formula & space group & theory & ΔE$_f$ [eV atom⁻¹] \\
\hline
BeMnAl2O6 & P21/c & HSE & -2.65 \\
monoclinic Al$_3$YSe$_6$ & P2$_1$/m, monoclinic & r2SCAN+rVV10 & -1.25 \\
tetragonal Nb$_4$MnTe$_4$ & P4/m, tetragonal & r²SCAN & -0.50 \\
orthorhombic Ga$_4$Ta$_3$ & Immm, orthorhombic & GGA-PBEsol & -0.11 \\